Calculations on Ta<sub>3</sub>Mo<sub>2</sub>Se<sub>2</sub> (space group I4/mmm, tetragonal) with DFT-r2SCAN yield a spin polarisation of the current, negative for the minority spin of 0.0 %, a lowest plasma frequency of any direction of 1.11 eV, a highest plasma frequency of any direction of 4.52 eV, a resistivity times mean free path of 20.3 10⁻¹⁶ Ω m², a resistivity times mean free path, along the best axis of 14.0 10⁻¹⁶ Ω m² and a resistivity times mean free path, along the worst axis of 189.7 10⁻¹⁶ Ω m². Calculations on Zr<sub>3</sub>Ru (space group P4/mmm, tetragonal) with DFT-r2SCAN yield a spin polarisation of the current, negative for the minority spin of 0.0 %, a lowest plasma frequency of any direction of 3.87 eV, a highest plasma frequency of any direction of 5.16 eV, a resistivity times mean free path of 10.3 10⁻¹⁶ Ω m², a resistivity times mean free path, along the best axis of 8.8 10⁻¹⁶ Ω m² and a resistivity times mean free path, along the worst axis of 15.6 10⁻¹⁶ Ω m². Calculations on La5B2N6 (space group C2/m) with r2SCAN+rVV10 yield a spin polarisation of the current, negative for the minority spin of 0.0 %, a root-mean-square Fermi velocity of 4.90 10⁵ m/s, a lowest plasma frequency of any direction of 1.15 eV, a resistivity times mean free path of 64.9 10⁻¹⁶ Ω m², a resistivity times mean free path, along the best axis of 35.3 10⁻¹⁶ Ω m² and a resistivity times mean free path, along the worst axis of 170.2 10⁻¹⁶ Ω m². With DFT-r2SCAN, we obtain for Ni<sub>11</sub>P<sub>4</sub> (space group P1, triclinic) a spin polarisation of the current, negative for the minority spin of 0.0 %, a lowest plasma frequency of any direction of 1.88 eV, a highest plasma frequency of any direction of 3.52 eV, a resistivity times mean free path of 17.0 10⁻¹⁶ Ω m², a resistivity times mean free path, along the best axis of 9.9 10⁻¹⁶ Ω m² and a resistivity times mean free path, along the worst axis of 31.4 10⁻¹⁶ Ω m². With DFT-r2SCAN, we obtain for RaW<sub>3</sub>P<sub>3</sub> (space group P6<sub>3</sub>/m, hexagonal) a spin polarisation of the current, negative for the minority spin of 0.0 %, a lowest plasma frequency of any direction of 1.37 eV, a highest plasma frequency of any direction of 2.67 eV, a resistivity times mean free path of 30.0 10⁻¹⁶ Ω m², a resistivity times mean free path, along the best axis of 16.8 10⁻¹⁶ Ω m² and a resistivity times mean free path, along the worst axis of 49.3 10⁻¹⁶ Ω m². Calculations on CsRh<sub>3</sub>PbS<sub>2</sub> (space group R-3m, rhombohedral) with DFT-r2SCAN yield a spin polarisation of the current, negative for the minority spin of 0.0 %, a lowest plasma frequency of any direction of 0.40 eV, a highest plasma frequency of any direction of 2.04 eV, a resistivity times mean free path of 39.1 10⁻¹⁶ Ω m², a resistivity times mean free path, along the best axis of 26.8 10⁻¹⁶ Ω m² and a resistivity times mean free path, along the worst axis of 497.2 10⁻¹⁶ Ω m². With DFT-r2SCAN, we obtain for CsRh<sub>2</sub>Bi<sub>2</sub> (space group I4/mmm, tetragonal) a spin polarisation of the current, negative for the minority spin of 0.0 %, a lowest plasma frequency of any direction of 1.93 eV, a highest plasma frequency of any direction of 3.47 eV, a resistivity times mean free path of 30.5 10⁻¹⁶ Ω m², a resistivity times mean free path, along the best axis of 23.3 10⁻¹⁶ Ω m² and a resistivity times mean free path, along the worst axis of 80.2 10⁻¹⁶ Ω m². Calculations on LaCuGe<sub>2</sub> (space group Cmcm, orthorhombic) with DFT-r2SCAN yield a spin polarisation of the current, negative for the minority spin of 0.0 %, a lowest plasma frequency of any direction of 2.60 eV, a highest plasma frequency of any direction of 3.92 eV, a resistivity times mean free path of 26.3 10⁻¹⁶ Ω m², a resistivity times mean free path, along the best axis of 22.6 10⁻¹⁶ Ω m² and a resistivity times mean free path, along the worst axis of 36.0 10⁻¹⁶ Ω m². Calculations on Zr<sub>2</sub>P<sub>3</sub>Se (space group P4mm, tetragonal) with r2SCAN+rVV10 yield a spin polarisation of the current, negative for the minority spin of 0.0 %, a root-mean-square Fermi velocity of 9.37 10⁵ m/s, a lowest plasma frequency of any direction of 1.37 eV, a resistivity times mean free path of 21.6 10⁻¹⁶ Ω m², a resistivity times mean free path, along the best axis of 15.0 10⁻¹⁶ Ω m² and a resistivity times mean free path, along the worst axis of 187.6 10⁻¹⁶ Ω m². Calculations on Li<sub>4</sub>ZnAl<sub>3</sub> (space group R3m, rhombohedral) with DFT-r2SCAN yield a spin polarisation of the current, negative for the minority spin of 0.0 %. Calculations on Pd<sub>5</sub>InS (space group P4/mmm, tetragonal) with DFT-r2SCAN yield a spin polarisation of the current, negative for the minority spin of 0.0 %.